| Formula | Symmetry | Theory | Result |
|---|---|---|---|
| Cl4PdTl2 | P4/mmm | r2SCAN+rVV10 shifted to the HSE06 gap | theoretical absorption onset energy minus bandgap 1.97 eV; threshold energy for direct absorption of 10 per micrometer 4.44 eV; direct optical absorption coefficient α at λ = 589 nm 0.00 per μm; theoretical maximum power conversion efficiency of a 0.5 μm thick solar cell from direct absorption 0.9 % |
| InIr | C2/m | r2SCAN+SOC | DOS near EF (about ±0.2 eV) 0.590 states/eV per atom |